First-principles data

rVV10 predicts that W2S3Se (space group #7) has a cell volume of 231.6 Å³ and a number of atoms in the cell of 12.
r²SCAN+D4+SOC gives Ag3PS4 (silver tetrathiophosphate) (space group #121) a unit-cell volume (16 atoms) of 341.6 Å³.
LDA gives RbAlHf2SO5 (space group #47) a conventional cell volume of 156.3 Å³, a number of atoms in the cell of 10 and a volume per atom of 15.63 Å³.
PBEsol predicts that NiCu4 (space group #139) has a cell volume V of 110.8 Å³ and a number of formula units Z of 2.
r²SCAN gives Co4PdPt3 (space group #12) a unit cell volume of 213.0 Å³ and a number of formula units Z of 2.
PBEsol gives Co3Al2Fe (space group P-3m1) a cell volume of 67.52 Å³ and a number of atoms in the cell of 6.
MACE-MPA-0 (machine-learned potential) gives AlB2P3 (space group #186) a volume of the unit cell (12 atoms) of 170.0 Å³.
PBEsol gives CuGaTe2 (copper gallium ditelluride) (space group #8) a unit cell volume of 215.2 Å³ and a number of formula units Z of 2.
r²SCAN gives La4Co2Cd3 (space group #10) a volume of the conventional unit cell of 235.7 Å³ and a number of atoms in the cell of 9.
PBE gives BaCaSn2O6 (space group P4/mmm) a cell volume of 143.5 Å³ and a number of formula units Z of 1.
PET-OMAD-S (machine-learned potential) predicts that CsCl-type caesium bromide (space group #221) has a cell volume V of 76.12 Å³ and a number of formula units Z of 1.
HSE06 gives Ta8Pd (space group #139) a unit cell volume (Z = 2) of 318.0 Å³ and a volume per atom of 17.67 Å³.
r²SCAN+rVV10 predicts that C9H9ClN2O2 (space group #2) has a unit-cell volume of 436.5 Å³ and a number of formula units Z of 2.
r²SCAN predicts that Ga2Al3P5 (space group C2) has a conventional cell volume of 408.9 Å³ and a number of formula units Z of 2.
r²SCAN+rVV10 gives Hg2CdTe2S (space group #36) a unit cell volume of 749.8 Å³ and a number of atoms in the cell of 24.
r²SCAN predicts that OsPt15Si8 (space group #216) has a volume of the conventional unit cell of 1469 Å³ and a number of formula units Z of 4.
PBEsol gives Y2In4O9 (space group Cm) a unit cell volume (30 atoms) of 381.7 Å³.
vdW-DF3-opt1 gives PdAg (space group #51) a unit cell volume (4 atoms) of 63.24 Å³.
r²SCAN+rVV10 gives BaBiS2F (space group Aem2) a cell volume (Z = 4) of 498.0 Å³.
MACE-MPA-0 (machine-learned potential) gives B2 CuZr a unit cell volume of 35.01 Å³ and a number of formula units Z of 1.
PBE gives V2O5 (vanadia) (space group #59) a unit cell volume of 201.2 Å³ and a number of formula units Z of 2.
r²SCAN predicts that TaV4Mn (space group #216) has a unit cell volume of 345.8 Å³ and a number of atoms in the cell of 24.
r²SCAN+rVV10 gives Li2CO3 (space group C2) a unit cell volume of 342.0 Å³, a number of formula units Z of 6 and a volume per atom of 9.500 Å³.
PBE gives Fe8Cu2Zn3B4 (space group #65) a cell volume of 350.2 Å³, a number of atoms in the cell of 34 and a volume per atom of 10.30 Å³.